{"formula": "BaO6PoRu", "sg": "P312, #149", "xc": "r²SCAN", "formation energy per atom [eV per atom]": -1.55}
{"formula": "MgS3Zn2", "sg": "I-4m2, #119", "xc": "r2SCAN+rVV10", "bulk elastic modulus [GPa]": 74}
{"formula": "AgAt5Na4", "sg": "R-3m, #166", "xc": "r2SCAN+rVV10", "energy above the convex hull [meV per atom]": 17, "density ρ [g/cm3]": 6.02, "formation enthalpy with spin-orbit coupling [eV per atom]": -0.914}
{"formula": "CrIrO4", "sg": "Cmmm, #65", "xc": "r2SCAN+DMFT at 600 K, paramagnetic, with an assumed rate for phonons", "remark": "with mostly assumed scattering", "electrical resistivity at 600 K from dynamical mean-field theory [μΩ·cm]": 239, "DMFT Seebeck coefficient at 600 K [uV/K]": -3.4}
{"formula": "Ba2SnGeO6", "sg": "P21", "xc": "PBEsol", "frequency of the lowest Γ-point optical mode (negative values denote imaginary frequencies) [cm-1]": 41.99, "average high-frequency dielectric constant": 3.577, "direction-averaged n(0)": 1.891}
{"formula": "Au4GeLa2Sn3", "sg": "P-4m2, #115", "xc": "r²SCAN", "magnitude of e²qQ/h at the Ge site [MHz]": 37.9, "highest nuclear quadrupole resonance frequency of germanium [MHz]": 6.31}
{"formula": "CaLa5Pt6", "sg": "Immm, #71", "xc": "r²SCAN", "formation energy per atom [eV per atom]": -1.14}
{"formula": "Cu2PdS4Si", "sg": "I-42m, #121", "xc": "r²SCAN", "formation energy per atom [eV per atom]": -0.46}
{"formula": "Ag2S2SnTe2Zn", "sg": "Fmm2, #42", "case": "for T = 300 K", "xc": "r2SCAN+rVV10", "50% thermal conductivity accumulation frequency at 100 nm grain size [cm-1]": 40, "90% thermal conductivity accumulation frequency at 100 nm grain size [cm-1]": 91}
{"formula": "phosphosiderite (FePO4·2H2O)", "xc": "r2SCAN+U", "remark": "without LO-TO splitting", "highest optical phonon frequency at Γ [cm-1]": 3530}
{"formula": "La6MnBi2", "sg": "P-62m", "xc": "r2SCAN+rVV10", "La 5d orbital occupancy per atom": 2.2, "normalized first moment of the occupied La 5d projected density of states about EF [eV]": -1.38, "La 4f orbital occupancy per atom": 0.1, "normalized first moment of the occupied La 4f projected density of states about EF [eV]": -1.12, "Mn 3d orbital occupancy per atom": 5.4, "normalized first moment of the occupied Mn 3d projected density of states about EF [eV]": -3.23}
{"formula": "HfV3O6", "sg": "R-3", "case": "-2.4% biaxial strain in the (0001) plane", "xc": "r²SCAN", "V/N [Å^3/atom]": 11.5}